First-principles data

1. monoclinic C<sub>2</sub>H<sub>4</sub>N<sub>4</sub>S in P2<sub>1</sub>/c, monoclinic: r2SCAN+rVV10 single-crystal elastic constant C11 19.0 GPa, single-crystal elastic constant C12 16.3 GPa, single-crystal elastic constant C13 7.7 GPa, single-crystal elastic constant C22 31.1 GPa, single-crystal elastic constant C23 7.5 GPa, single-crystal elastic constant C33 70.3 GPa
2. trigonal intermetallic NiPt<sub>3</sub>Cu<sub>8</sub> in P-3m1, trigonal: EAM (force field) lowest ω<sub>opt</sub>(Γ) (< 0 if imaginary) 71.53 cm⁻¹
3. rhombohedral Cs<sub>2</sub>Rb<sub>2</sub>KCuP<sub>2</sub> in R-3m, rhombohedral: DFT (PBEsol) conduction-band effective mass 0.23 m0
4. cubic intermetallic ScRuRhIn in F-43m, cubic: DFT (r2SCAN) d<sub>NN</sub>(Ru–In) 2.77 angstrom, d<sub>NN</sub>(Sc–Rh) 2.77 angstrom, d<sub>NN</sub>(Sc–Ru) 2.77 angstrom
5. M'-yttrium orthotantalate, O<sub>i</sub> defect, in the growth that favours it most: r2SCAN with HSE06 band edges energy of defect formation with the Fermi level at the gap centre 2.18 eV
6. triclinic C<sub>8</sub>H<sub>16</sub>Mn<sub>3</sub>N<sub>6</sub>O<sub>16</sub> in P-1, triclinic: r2SCAN+U+rVV10 shear modulus 12.4 GPa, E 33.2 GPa, Poisson's ratio 0.33, ρ<sub>calc</sub> 2.16 g/cm3, bulk modulus B 25.3 GPa, A^U 6.8
7. B-Ta2O5 in C2/c, interstitial O: r2SCAN with HSE06 band edges zero-phonon energy for hole capture at a centre of charge -2 2.37 eV, lattice reorganization energy λ (h⁺ capture, initial q = -2) 1.10 eV, ⟨ħω⟩ (h⁺ capture, initial q = -2) 48 meV, lower-bound Huang-Rhys factor for capture of a hole by the defect with charge -2 22.7, classical NMP hole-capture barrier (initial charge state -2) 0.37 eV, vertical emission energy for radiative hole capture by the -2 state 1.28 eV
8. tetragonal dicesium neptunate in I4/mmm, tetragonal: r2SCAN+rVV10 V/N 19.9 Å³ per atom